Computed values

rhombohedral Sr2Hf7O16 in #148 | DFT (r2SCAN) | VB1–VB2 splitting 0.10 eV
chalcopyrite copper aluminum ditelluride | r²SCAN+rVV10 | mean atomic volume 27.0 Å3/atom